compound, space group, functional, remark, result
K6CdO4, P63mc, r²SCAN+rVV10, -, unit cell volume 420.9 Å³; number of formula units Z 2
orthorhombic MoIrGe (molybdenum iridium germanide), "Imma, orthorhombic", MACE-MPA-0 (machine-learned potential), -, conventional cell volume 177.5 Å³; number of atoms in the cell 12
hexagonal intermetallic CaAgSn, "P-6m2, hexagonal", PBEsol, -, volume of the unit cell (9 atoms) 212.3 Å³; volume per atom 23.59 Å³
GeAs4Te7, P-3m1, r²SCAN+rVV10, -, unit cell volume 334.4 Å³; number of formula units Z 1; volume per atom 27.87 Å³
cubic SrHfF6 (strontium hafnium fluoride), "Fm-3m, cubic", mBEEF, -, unit-cell volume (32 atoms) 686.9 Å³
Ba3WO6, Fm-3m, r2SCAN, -, cell volume (40 atoms) 693.6 Å³
rhombohedral AgInSe2 (silver indium selenide), "R3m, rhombohedral", r2SCAN, -, volume of the conventional unit cell (hexagonal axes) 339.8 Å³; number of atoms in the cell 12; volume per atom 28.32 Å³
orthorhombic intermetallic Ba2Pd3, "Immm, orthorhombic", BEEF-vdW, -, unit cell volume (10 atoms) 268.0 Å³; volume per atom 26.80 Å³
tetragonal intermetallic La2IrZn3Ga4, "P-4m2, tetragonal", r2SCAN, -, unit cell volume 192.9 Å³; number of atoms in the cell 10; volume per atom 19.29 Å³
monoclinic intermetallic MnFe2, "C2/m, monoclinic", PET-OMat-S (machine-learned potential), -, conventional cell volume 67.14 Å³; number of formula units Z 2
rhombohedral ordered BiSbS1.5Te1.5, "R-3m, rhombohedral", LDA, -, "cell volume V (hexagonal axes, 30 atoms) 829.3 Å³"
rhombohedral Mg5Zn2Se3Te4, "R3m, rhombohedral", PBEsol, -, "conventional cell volume (hexagonal axes, 42 atoms) 1205 Å³"
AgCu3Al2, Cmmm, EAM (force field), doubtful: it relaxed to a cell whose proportions differ from the given one's by over 8%, cell volume V 176.1 Å³; number of atoms in the cell 12
trigonal intermetallic BaCaZn2In2, "P-3m1, trigonal", r²SCAN+SOC, -, unit cell volume 163.8 Å³; number of formula units Z 1; volume per atom 27.30 Å³
BaFe2Se4, I4/m, r2SCAN, -, cell volume V 365.3 Å³; number of atoms in the cell 14
cubic Tl3TaSe4 (thallium tantalum selenide), "I-43m, cubic", r²SCAN+rVV10, -, unit cell volume 489.8 Å³; number of formula units Z 2
cubic Fe3As (iron arsenide), "Pm-3m, cubic", PBE, -, volume of the unit cell (4 atoms) 50.48 Å³
tetragonal Ba2AgAuTe2F2, "P-4m2, tetragonal", r2SCAN, -, unit cell volume 197.4 Å³; number of atoms in the cell 8
tetragonal HfVO4 (hafnium vanadium oxide), "P-4m2, tetragonal", PET-OMat-S (machine-learned potential), -, conventional cell volume 62.95 Å³; number of atoms in the cell 6
MgSc2O4, Cmce, r2SCAN, -, cell volume (Z = 4) 318.0 Å³
orthorhombic intermetallic Nb2V3Ru3, "Cmmm, orthorhombic", r2SCAN, -, unit cell volume (16 atoms) 232.4 Å³; volume per atom 14.52 Å³
rhombohedral KTlO2 (potassium thallium oxide), "R-3m, rhombohedral", PBE, -, unit-cell volume (hexagonal axes) 196.9 Å³; number of atoms in the cell 12; volume per atom 16.41 Å³
trigonal Sr3Cu2Cd2As4 (strontium copper cadmium arsenide), "P-3m1, trigonal", r2SCAN, -, conventional cell volume 262.1 Å³; number of formula units Z 1
orthorhombic intermetallic BaPd2Al5, "Immm, orthorhombic", r2SCAN, -, unit cell volume 317.0 Å³; number of atoms in the cell 16